Crystal & Symmetry & Theory & Remark & Magnetic moment [μB/formula unit] \\
\hline
ZrCrGaC & P3m1 & DFT-HSE06 & another spin order may be lower & 2.11 \\
Cl1 Cs2 I5 Pu1 & I4mm & r2SCAN+rVV10 & - & 4.00 \\
KNd(CO3)2 & Pmn21 & r2SCAN+rVV10 & 4f moments left out & 0.00 \\
Cl2 Se1 Zn2 & I-4m2 & r2SCAN+D4 & - & 0.00 \\
beryllium polonide (BePo) & F-43m & HSE06+D3 & - & 0.00 \\
Cd1 Gd1 Rb1 Se3 & Cmcm & r2SCAN+rVV10 & - & 0.00 \\
Co1 Ir1 & P-3m1 & HISS & other calculations of this phase find no net moment & 2.26 \\
Ga2 In2 N5 Ti1 & R3m & rev-vdW-DF2 & another spin order may be lower & 0.65 \\
Ga4 Ru4 Sc1 & I4mm & DFT-r2SCAN & the magnetic order is undecided & 0.54 \\
Fe5 O24 P6 Te1 & P1 & r2SCAN+U & - & 4.00 \\
Cu2 I2 Pd1 Te2 & P-3m1 & r2SCAN+rVV10 & - & 0.00 \\
Ba1 Pd1 S2 & Cmcm & DFT-PBE & - & 0.00 \\
Co3Ag4Cu & P2/m & DFT-r2SCAN & another spin order may be lower & 5.80 \\
Be9 O10 Sr1 & R3 & DFT-r2SCAN & - & 0.00 \\
Ac2 Ba1 Bi2 S1 & P-3m1 & optB86b-vdW & - & 0.00 \\
Bi1 Cs4 Cu6 F22 Sb1 & Cm & r2SCAN+U & the magnetic order is undecided & 2.00 \\